Simulation summary

With DFT (PBEsol), we obtain for TaAuZn2 (Fm-3m) a B_0 of 161 GPa.

With DFT (r2SCAN), we obtain for Sc3Mg3Pd2 (P-62m) a B_0 of 74 GPa.

With DFT (r2SCAN), we obtain for Ca2LaZn (I4/mmm) a B_0 of 28 GPa.

With r2SCAN+rVV10, we obtain for OsSe2Br12 (C2/m) a B_0 of 12 GPa.

With DFT (r2SCAN), we obtain for La2MgRh3Ga4 (P-4m2) a B_0 of 101 GPa.

With DFT (r2SCAN), we obtain for ZrRhAl5 (P4/mmm) a B_0 of 123 GPa.

Calculations on Ca4In3Si (Pmm2) with DFT (r2SCAN) yield a B_0 of 39 GPa.

Calculations on Zr2Pd2Au (Cmcm) with DFT (r2SCAN) yield a B_0 of 150 GPa.

Calculations on VO2Br (P21/m) with r2SCAN+rVV10 yield a B_0 of 27 GPa.

With r2SCAN+rVV10, we obtain for Rb2PtTe2 (Immm) a B_0 of 27 GPa.

With r2SCAN+U, we obtain for CoAlO3 (R-3) a B_0 of 263 GPa.

Calculations on CaMgSi2N4 (I-4) with DFT (r2SCAN) yield a B_0 of 155 GPa.